DFT results

## FeLaLi₃N₃ [R3̄]
r²SCAN+rVV10 results
conventional cell volume (hexagonal axes): 556.3 Å³
number of formula units Z: 6

## Pd₂Co₅Ni [P3m1]
DFT-PBE results
conventional cell volume (Z = 1): 97.45 Å³